Computed values

VAl in P4/mmm, (1 1 0) facet by r2SCAN meta-GGA -> work function 4.4 eV
V6MnGa in Amm2 by r2SCAN meta-GGA -> quadrupole coupling size (Ga) 4.12 MHz, highest NQR line (Ga) 2.08 MHz
Rb2Ba(SeO3)2 in R-3m by r²SCAN+rVV10 -> distance to the next valence band 0.41 eV
Sr5Sb3 in P63/mcm by r²SCAN+rVV10 -> mean on site force constant (Sr) 57 N/m, mean on site force constant (Sb) 70 N/m
a-(SiO2)0.509(Al2O3)0.139(ZrO2)0.279(B2O3)0.073 by r²SCAN+rVV10 (remark: a learned potential made the glass) -> harmonic heat capacity (500 K) 0.820 J/(g K), harmonic heat capacity (600 K) 0.867 J/(g K)
SrAu2O4 in I41/a, (1 1 0) facet, terminated by a half-occupied layer of Au, with O beneath by r2SCAN meta-GGA -> filled surface states above valence top 0.74 eV, tensile surface stress averaged over directions 1.6 N/m
Sr3MgGe2 in Ibam by r2SCAN meta-GGA -> isochoric specific heat at 298 K 0.334 J/(g K)
RbNa2NiO2 in I4/mmm, (1 0 0) facet, RbNa2NiO2-terminated, with RbNa2NiO2 beneath by r2SCAN meta-GGA -> outer atoms move out from slab middle (Na) -0.09 Å, outer atoms move out from slab middle (O) -0.06 Å, outer atoms move out from slab middle (Rb) 0.22 Å, outer atoms move out from slab middle (Ni) -0.01 Å
CaAl2As2O7 in R32 by r²SCAN shifted to the HSE06 gap -> refractive index at long wavelengths 1.74, electronic permittivity 3.04, refractive index at 589 nm 1.77, birefringence at long wavelengths 0.090, birefringence at 589 nm 0.099, Abbe number 38
NiGaO3 in P-1 by r²SCAN+U -> mean phonon frequency (Ni) 302 cm-1, mean phonon frequency (Ga) 227 cm-1, mean phonon frequency (O) 479 cm-1
Sc3Zr2 in C2/m by r2SCAN meta-GGA -> bulk modulus 67 GPa
quaternary Heusler VFeCoAl in F-43m by r2SCAN meta-GGA -> electrons per atom (filled shells, Al 3p) 2.7, band centre from the Fermi level (filled shells, Al 3p) -3.74 eV